Crystal; Symmetry; System; experiment; Method; Result
ZnCrN2; Pna21; zinc vacancy (V_Zn) diffusion, path: the easiest; -; r2SCAN on a learned potential's paths; activation energy for migration 0.96 eV
TiSnS4; P2/m; -; -; r2SCAN+rVV10; "color coordinate L* 65; a* coordinate in CIELAB color space -2; b* (CIELAB color) 11; chroma C* 11"
Mg4Zn2As2Te3; P63/mmc; -; -; r2SCAN+rVV10; calculated band gap 1.15 eV
imiterite Ag2HgS2; -; -; density 7.85 g/cm³ (imiterite); DFT-r2SCAN; "modulus of rigidity (G) 13.4 GPa; E 37.3 GPa; Poisson ratio 0.40; D_calc 7.69 g cm⁻³; bulk modulus B 56.4 GPa; universal anisotropic index 1.4"
Na4Mn3PaSe8; R-3m; -; -; DFT-r2SCAN; density of states at the Fermi energy 0.20 per eV per atom
Nb14RuIr; Cmmm; -; -; DFT-r2SCAN; "PDOS(E_F) of niobium 4d orbitals per eV per atom of Nb 0.77; PDOS(E_F) of ruthenium 4d orbitals per eV per atom of Ru 0.42; PDOS(E_F) of iridium 5d orbitals per eV per atom of Ir 0.32"
nickel selenate; Cmcm; -; -; r2SCAN+U shifted to the HSE06 gap; "long-wavelength limit of the optical refractive index n_∞ 1.87; high-frequency dielectric constant 3.49; index of refraction at 589 nm 1.90; Δn (long-wavelength limit) 0.038; Δn at 589 nm 0.037; reciprocal dispersive power 39"
Ba3In2P4; C2/c; p-type carriers; -; HSE06 with spin–orbit coupling; "Seebeck coefficient at 600 K and a carrier concentration of 1e+18 cm⁻³ 536 μV K⁻¹; Seebeck coefficient at 600 K and a carrier concentration of 1e+19 cm⁻³ 340 μV K⁻¹; Seebeck coefficient at 600 K and a carrier concentration of 1e+20 cm⁻³ 167 μV K⁻¹; Seebeck coefficient at 600 K and a carrier concentration of 1e+21 cm⁻³ 70 μV K⁻¹"
Be3N2; Ia-3; -; -; DFT-r2SCAN; "V_zz(Be) 0.27 ×10²¹ V/m²; η of the EFG at Be 0.97; Be quadrupolar coupling constant C_Q (absolute value) 0.352 MHz; highest Be NQR frequency 0.201 MHz"
C24H12I4N2; P-1; -; -; r2SCAN+rVV10; "formation energy relative to the convex hull 388 meV atom⁻¹; cohesive energy per atom 5.23 eV/atom; D_calc 2.38 g cm⁻³; formation energy E_f calculated with spin–orbit coupling (SOC) 0.213 eV/atom"
PbIn2ThTe4; P2/m; -; -; r2SCAN shifted to the HSE06 gap with spin–orbit coupling; "long-wavelength limit of the optical refractive index n_∞ 3.91; high-frequency dielectric constant 15.3; index of refraction at 589 nm 4.57; Δn (long-wavelength limit) 0.270; Δn at 589 nm 0.677; direct absorption onset at α = 1 μm⁻¹ 0.95 eV"
delta-GaSe; P63mc; +1% uniaxial strain along [11-20]; -; rVV10; lowest Γ-point phonon frequency excluding acoustic modes (imaginary reported as negative) 12.04 cm⁻¹